TM run on cubic Ca2WInO6 (space group Fm-3m), at 2 GPa (remark: doubtful: the average over energy may be far from the value at the Fermi level itself, and can even change the other way) finished: density of electronic states g(E) within roughly 0.2 eV on either side of the Fermi level = 0.712 states/eV per atom
PET-OMAD-S (machine-learned potential) run on trigonal InAl3N4 (space group P3m1), at 8 GPa finished: average lattice thermal conductivity at 300 K = 92.25 W/mK, lattice thermal conductivity perpendicular to the c axis at 300 K = 123.5 W/mK, c-axis lattice thermal conductivity at 300 K = 29.78 W/mK, direction-averaged lattice contribution to the thermal conductivity at 300 K with every element isotopically pure = 92.65 W/mK
r²SCAN run on EuH2SiO4 (space group I-42d) finished: H–O nearest-neighbor distance = 1.21 Å, Si–O nearest-neighbor distance = 1.64 Å, Eu–O nearest-neighbor distance = 2.57 Å
GGA-PBEsol run on hexagonal Ti4AuAsN2 (space group P-6m2) finished: ΔEf = -1.34 eV atom⁻¹